DFT results

According to r²SCAN, monoclinic Pt2O2F3 [C2/c, No. 15] has a bulk over shear modulus of 3.27, a longitudinal sound speed of 4.20 km/s, a transverse sound speed of 1.96 km/s, a mean sound speed of 2.20 km/s, a Debye temperature of 288 K and a minimum lattice thermal conductivity of 0.87 W/(m K).